When U<sub>3</sub>ON<sub>2</sub>S<sub>3</sub> (No. 59) is calculated with r²SCAN+rVV10, the unit cell volume (18 atoms) is 286.9 Å³.
When SrCaIr<sub>4</sub>Ge<sub>4</sub> (No. 65) is calculated with hybrid DFT (HSE06), the unit cell volume is 366.8 Å³, the number of formula units Z is 2 and the volume per atom is 18.34 Å³.
When Cr9CoB6 (I4/m) is calculated with DFT-PBEsol, the unit cell volume (Z = 2) is 282.6 Å³.
When MgO<sub>2</sub> (No. 63) is calculated with r²SCAN0, the unit cell volume (12 atoms) is 119.8 Å³.
We ran DFT-PBEsol on TlCl (Fm-3m) and found that its unit cell volume is 254.5 Å³ and its number of formula units Z is 4.
We ran HSEsol on Hf<sub>2</sub>Zr<sub>4</sub>Ni<sub>3</sub>Ru<sub>3</sub> (No. 139) and found that its unit cell volume (Z = 2) is 391.6 Å³.
When Zn6AlBi (R-3m) is calculated with PET-MAD-S 1.6 (machine-learned potential), the unit cell volume (hexagonal axes, Z = 3) is 428.0 Å³.
We ran DFT-PBE on antiperovskite Mn3GaC (Pm-3m) and found that its unit cell volume (5 atoms) is 55.26 Å³.
We ran r²SCAN+U+rVV10 on CoSeO4·5H2O (P-1) and found that its unit cell volume is 369.2 Å³ and its number of atoms in the cell is 42.
We ran GFN1-xTB (tight binding) on ordered Al<sub>0.625</sub>In<sub>0.25</sub>Ga<sub>0.125</sub>As (No. 119) and found that its unit cell volume (32 atoms) is 726.6 Å³.
We ran B3LYP on C14 ScFe2 (P63/mmc) and found that its unit cell volume (12 atoms) is 186.8 Å³.
We ran DFT-PBEsol on Sn<sub>2</sub>Si (No. 141) and found that its unit cell volume (12 atoms) is 274.9 Å³.
When ZnGa<sub>8</sub>Al<sub>6</sub> (No. 147) is calculated with DFT (r2SCAN), the unit cell volume (Z = 1) is 270.5 Å³ and the volume per atom is 18.03 Å³.
We ran DFT-PBEsol on TiIrSi (No. 62) and found that its unit cell volume is 171.5 Å³, its number of atoms in the cell is 12 and its volume per atom is 14.30 Å³.
We ran N12 on WRh (No. 51) and found that its unit cell volume (12 atoms) is 174.8 Å³.
When CrWCl<sub>6</sub> (No. 148) is calculated with r²SCAN+U, the unit cell volume (hexagonal axes, 24 atoms) is 523.0 Å³.
We ran r²SCAN+D3(BJ) on K<sub>2</sub>HOCl (No. 11) and found that its unit cell volume (Z = 2) is 203.6 Å³.
When NiCu<sub>2</sub>Sb<sub>4</sub> (No. 12) is calculated with PET-OMat-S (machine-learned potential) (remark: doubtful: the cells may differ in a second way, such as a distortion that only some of them made, so their differences needn't come from the stated change), the unit cell volume (14 atoms) is 285.9 Å³.
When ordered WHf<sub>0.5</sub>Ti<sub>0.5</sub>O<sub>4</sub> (No. 35) is calculated with PET-OMat-S (machine-learned potential) (remark: doubtful: it relaxed to a cell whose proportions differ from the given one's by over 8%), the unit cell volume is 289.5 Å³ and the number of atoms in the cell is 24.
When kesterite Ag<sub>2</sub>ZnSnS<sub>4</sub> is calculated with DFT (r2SCAN), the unit cell volume is 366.9 Å³, the number of formula units Z is 2 and the volume per atom is 22.93 Å³.
When Ca<sub>2</sub>YSe<sub>3</sub> (No. 164) is calculated with r²SCAN+rVV10, the unit cell volume (6 atoms) is 148.9 Å³.
When SiSn (C2/c) is calculated with DFT-PBEsol, the unit cell volume is 385.7 Å³ and the number of formula units Z is 8.
When CsMnVO<sub>4</sub> (No. 166) is calculated with PBE+U, the unit cell volume (hexagonal axes, 42 atoms) is 874.9 Å³.
We ran DFT-PBEsol on SrCoAl<sub>6</sub> (No. 123) and found that its unit cell volume is 149.1 Å³, its number of atoms in the cell is 8 and its volume per atom is 18.63 Å³.
When KAl2F7 (I4/mmm) is calculated with DFT (r2SCAN), the unit cell volume (20 atoms) is 211.0 Å³.
We ran DFT (r2SCAN) on Pb<sub>2</sub>CdRuO<sub>6</sub> (No. 12) and found that its unit cell volume is 269.8 Å³, its number of atoms in the cell is 20 and its volume per atom is 13.49 Å³.
We ran hybrid DFT (HSE06) on TiPd<sub>3</sub>Au<sub>2</sub> (No. 65) and found that its unit cell volume (12 atoms) is 188.0 Å³.
We ran PET-OMAD-S (machine-learned potential) on B<sub>2</sub>NSb (No. 160) and found that its unit cell volume (hexagonal axes) is 280.8 Å³ and its number of formula units Z is 6.
We ran r²SCAN+rVV10 on HfHO (No. 115) and found that its unit cell volume (Z = 12) is 352.8 Å³ and its volume per atom is 9.800 Å³.
When infinite-layer YNiO2 (P4/mmm) is calculated with AM05+U, the unit cell volume (4 atoms) is 44.72 Å³.
We ran DFT (r2SCAN) on InN (No. 216) and found that its unit cell volume is 125.3 Å³ and its number of atoms in the cell is 8.
We ran DFT (r2SCAN) on SrCaMgTeO<sub>6</sub> (No. 7) and found that its unit cell volume (Z = 2) is 242.0 Å³.